{"compound": "BiSb3S2Te4", "space_group": "No. 8", "method": "LDA", "unit cell volume [Å³]": 573.9, "number of formula units Z": 2, "volume per atom [Å³]": 28.69}
{"compound": "Zn2TeS", "space_group": "P-4m2", "method": "r2SCAN", "volume of the unit cell [Å³]": 95.36, "number of formula units Z": 1}
{"compound": "CuPt-ordered GaAlAs2", "space_group": "No. 160", "method": "GFN1-xTB (tight binding)", "unit cell volume (hexagonal axes) [Å³]": 273.8, "number of formula units Z": 3}
{"compound": "Au-Cu compound Au3Cu7", "space_group": "No. 12", "method": "PBEsol", "unit cell volume [Å³]": 262.4, "number of formula units Z": 2}